{"formula": "Co4MoTi5", "sg": "P4/mmm, tetragonal", "case": "-1.5% isotropic strain within the (110) plane", "xc": "DFT (r2SCAN)", "remark": "without LO-TO splitting", "maximum zone-center phonon frequency (no LO-TO splitting) [cm-1]": 350}
{"formula": "Cu3AsS4", "sg": "P-43m, cubic", "case": "+2.4% (001) biaxial strain, out-of-plane dimension fixed", "xc": "hybrid DFT (HSE06)", "remark": "without LO-TO splitting", "maximum zone-center phonon frequency (no LO-TO splitting) [cm-1]": 337}